Calculated properties

| Formula | Space group | System | Theory | Theoretical band-gap energy [eV] | experimental value |
|---|---|---|---|---|---|
| MgCr2Nb2S8 | Imm2, No. 44 | - | HSE06 | 1.02 | - |
| Y5Ge3 | P6_3/mcm, No. 193 | at 3 GPa | LDA | 0.00 | Y5Ge3 (P63/mcm) at ambient pressure: band gap = 0 eV (metallic, no gap) |
| AcSnSbO6 | P-31c, No. 163 | - | HSE06 | 4.77 | - |
| SiO2 | Ia-3d, No. 230 | +1.5% biaxial strain in the (111) plane, other dimensions held | r2SCAN | 6.33 | unstrained SiO2 (phase not stated): band gap = 9.0 eV (300 K) |
| Ti3Co2Au3 | P-62m | (10-10) surface, 5.9 Å film | HSE06 | 0.00 | - |
| CaCuF4 | I4/mcm, No. 140 | - | HSE06 | 5.62 | - |
| melilite-type Ba2CoSi2O7 | - | - | r²SCAN+U | 3.85 | - |
| Ge2SnSiO8 | Pmmm, No. 47 | +2% uniaxial strain along [001] | evGW0@PBEsol | 3.91 | - |